compound	space group	system	functional	remark	result
ZnSiN2	P3m1	at 4.5 GPa	GGA-PBEsol	-	average volume per atom 10.2 Å³ per atom
C2SiTi	P3m1, No. 156	uniaxial [1-100] strain of +2%	r2SCAN meta-GGA	doubtful: the k-points may have missed a band edge, or a crossing of bands	calculated lowest direct bandgap 1.288 eV